Simulation summary

Cs2AuCuSe2 (C2/m)
functional: DFT (r2SCAN)
unit cell volume: 460.2 Å³
number of atoms in the cell: 12

ordered Al0.25In0.75Se (Pm-3m)
functional: DFT-PBEsol
cell volume: 188.1 Å³
number of atoms in the cell: 8